Computed values

Sr2Ir2Ga2B (C2/m) was studied in DFT (r2SCAN), where its plasma frequency equals 3.17 eV, its root-mean-square Fermi velocity equals 4.34 ×10⁵ m/s, its ρ·λ equals 23.1 ×10⁻¹⁶ Ω m², its ωp,min equals 2.37 eV, its maximum Drude plasma frequency equals 3.68 eV and its ρλ along the most favorable axis equals 17.7 ×10⁻¹⁶ Ω m². La12GeSi6 (Im-3) was studied in DFT (r2SCAN), where its plasma frequency equals 0.99 eV, its root-mean-square Fermi velocity equals 1.38 ×10⁵ m/s and its ρ·λ equals 80.6 ×10⁻¹⁶ Ω m². Within DFT (r2SCAN), CrMn3 (P-4m2) is found to have a plasma frequency of 2.71 eV, a root-mean-square Fermi velocity of 2.87 ×10⁵ m/s, a ρ·λ of 20.5 ×10⁻¹⁶ Ω m², an ωp,min of 2.64 eV, a maximum Drude plasma frequency of 2.83 eV and a ρλ along the most favorable axis of 19.8 ×10⁻¹⁶ Ω m². La4PtCu3 (Pmm2) was studied in DFT (r2SCAN), where its plasma frequency equals 3.41 eV, its root-mean-square Fermi velocity equals 3.66 ×10⁵ m/s, its ρ·λ equals 16.9 ×10⁻¹⁶ Ω m², its ωp,min equals 2.83 eV, its maximum Drude plasma frequency equals 3.89 eV and its ρλ along the most favorable axis equals 13.0 ×10⁻¹⁶ Ω m².